DFT results

| crystal | space group | theory | result |
|---|---|---|---|
| Al₂W | Cmmm | DFT (LDA) | volume of the conventional unit cell (12 atoms) 176.1 Å³ |
| Mg₂SrO₃ | Immm | r2SCAN0 | unit cell volume 143.9 Å³; number of atoms in the cell 12; volume per atom 11.99 Å³ |
| Co₂VTa₃ | Fmm2 | DFT-r2SCAN | cell volume (Z = 4) 351.1 Å³; volume per atom 14.63 Å³ |
| PtK₄P₂S₈ | P1̄ | DFT-r2SCAN | unit cell volume 398.0 Å³; number of atoms in the cell 15 |
| CdCu₂SiTeS₃ | Cm | MACE-MPA-0+D3(BJ) (machine-learned potential) | unit cell volume (16 atoms) 333.2 Å³ |
| CaMgGe2O6 | C2/c | DFT-r2SCAN | volume of the conventional unit cell (40 atoms) 474.8 Å³ |
| SrSO2 | Aea2 | LAK | conventional cell volume 266.3 Å³; number of atoms in the cell 16 |
| ThCr2Si2-type Rh₂SrAs₂ | - | DFT-r2SCAN | unit-cell volume (10 atoms) 199.4 Å³ |